First-principles data

With r²SCAN+U, we obtain for Sr2FeTaO6 (P21/c) a hole effective mass along the b axis of 1.1 m_e, an effective hole mass along a direction 9° from the a axis of 1.3 m_e and a mh* (9° from c*) of 4.0 m_e.
With r2SCAN, we obtain for BiTb3Li4Se8 (R-3m, no. 166) a hole effective mass mh* in the (001) plane of 0.65 m_e and an effective mass of holes in the c direction of 0.87 m_e.
With r2SCAN, we obtain for Be2Si2As3P (C2, no. 5) an effective hole mass along a direction 19° from the a axis of 0.27 m_e, a hole effective mass along the b axis of 0.38 m_e and a mh* (19° from c*) of 0.59 m_e.
With r²SCAN+rVV10, we obtain for CsSr2YBr8 (P2/m) a hole effective mass mh* at 16° from the (100) normal of 0.67 m_e and a m* of holes at 16° from the c-axis of 5.9 m_e.
With r²SCAN+rVV10, we obtain for HfLa3K3S8 (R-3m, no. 166) a hole effective mass mh* in the (001) plane of 1.4 m_e and an effective mass of holes in the c direction of 5.7 m_e.
With r²SCAN+U, we obtain for UYSi2O8 (I-4m2, no. 119) a hole effective mass mh* in the (001) plane of 36 m_e and an effective mass of holes in the c direction of 28 m_e.
Calculations on K2Mo2O7 (potassium dimolybdate) (P-1, no. 2) with r2SCAN yield a hole mass along an axis tilted 17° from [1−1−1] of 6.3 m_e, a hole mass along an axis tilted 18° from [110] of 36 m_e and a hole mass along an axis tilted 11° from [1−11] of 42 m_e.
Calculations on RuLi2K3F9 (P-3m1, no. 164) with r2SCAN yield a hole effective mass mh* in the (001) plane of 18 m_e.
Calculations on C13H11CdNO7 (P-1, no. 2) with r²SCAN+rVV10 yield an effective hole mass along a direction 5° from the a axis of 7.2 m_e and a hole effective mass mh* at 24° from [010] of 10 m_e.
Calculations on Mn2Ca3O7 (Cmcm, no. 63) with r²SCAN+U yield an effective mass of holes in the c direction of 3.1 m_e, a hole effective mass along the b axis of 3.6 m_e and a mh* along a of 22 m_e.
With r2SCAN, we obtain for Mg9Si5 (R32, no. 155) a hole effective mass mh* in the (001) plane of 0.82 m_e and an effective mass of holes in the c direction of 0.15 m_e.
Calculations on KGa(PO4)F (Pna21) with r2SCAN yield an effective mass of holes in the c direction of 12 m_e and a mh* along a of 37 m_e.
Calculations on Tl2InBr3 (R-3c) with r²SCAN+rVV10 yield a hole effective mass mh* in the (001) plane of 0.51 m_e and an effective mass of holes in the c direction of 0.27 m_e.
With r2SCAN, we obtain for KAm(NH2)4 (C2/c) a m* of holes at 16° from the c-axis of 4.4 m_e, a hole effective mass mh* at 16° from the (100) normal of 22 m_e and a hole effective mass along the b axis of 33 m_e.
With r2SCAN, we obtain for Sr2H4F13P (P4122, no. 91) a hole effective mass mh* in the (001) plane of 24 m_e and an effective mass of holes in the c direction of 19 m_e.
Calculations on IrH7F12 (C2/m, no. 12) with r²SCAN+rVV10 yield a mh* along a of 44 m_e.